First-principles data

RhMoO5 [Pmma] by MACE-MPA-0 (machine-learned potential) → cell volume V 167.7 Å³, number of formula units Z 2, volume per atom 11.98 Å³
ThSnTe3 [P21/m] by HSE06 → cell volume V (10 atoms) 340.3 Å³, volume per atom 34.03 Å³
BaZrS3 [R-3c] by HSE06 → cell volume V (hexagonal axes) 748.9 Å³, number of formula units Z 6
CsLiH4SO5 [Cm] by PBE → cell volume V 318.4 Å³, number of formula units Z 2
Ag2In2SeS3 [C2] by SevenNet-0+D3(BJ) (machine-learned potential) → cell volume V 402.0 Å³, number of atoms in the cell 16, volume per atom 25.13 Å³
K2CoCl6 [Fm-3m] by r²SCAN+U → cell volume V 897.8 Å³, number of atoms in the cell 36
CdZrO3 [R-3] by PBEsol → cell volume V (hexagonal axes, 30 atoms) 395.7 Å³
Fe2PtNi [I4/mmm] by EAM (force field) → cell volume V (8 atoms) 94.24 Å³
zinc-blende InN by GFN1-xTB (tight binding) → cell volume V (Z = 4) 139.3 Å³
Ti4Rh5Al [P4/mmm] by r2SCAN → cell volume V (10 atoms) 144.3 Å³
C8H6Br4 [P-1] by SevenNet-0+D3(BJ) (machine-learned potential) → cell volume V (Z = 1) 256.7 Å³, volume per atom 14.26 Å³
BBi [P-1] by r²SCAN+rVV10 → cell volume V 1580 Å³, number of formula units Z 36, volume per atom 21.95 Å³
PaNb7B8O32 [I-42m] by r²SCANh → cell volume V (96 atoms) 868.8 Å³, volume per atom 9.050 Å³
MoGeSi [F222] by LAK → cell volume V (24 atoms) 348.8 Å³
W5MoAlNi [Pmm2] by EAM (force field) → cell volume V 129.0 Å³, number of formula units Z 1
Mn3CrTe4 [P63/mmc] by r²SCAN+rVV10 → cell volume V 380.2 Å³, number of atoms in the cell 16
Pt7Sn [Fm-3m] by HSE03 → cell volume V (Z = 4) 503.4 Å³
Y3MgAl2 [P-3m1] by r2SCAN → cell volume V (12 atoms) 293.4 Å³
Sr2Al3GaS4Se4 [Pm] by r2SCAN → cell volume V 356.7 Å³, number of formula units Z 1
SnSi3 [P-4m2] by PBEsol → cell volume V 92.87 Å³, number of formula units Z 1, volume per atom 23.22 Å³
LiZn2InO4 [I-42m] by PBEsol → cell volume V 196.6 Å³, number of atoms in the cell 16
Mg2CdZnSe4 [Pmm2] by PBEsol+U → cell volume V 203.4 Å³, number of formula units Z 1
w-AlN by revTPSS → cell volume V (Z = 2) 42.02 Å³
Sc4C3P [R-3m] by r²SCAN+SOC → cell volume V (hexagonal axes, 24 atoms) 340.7 Å³, volume per atom 14.20 Å³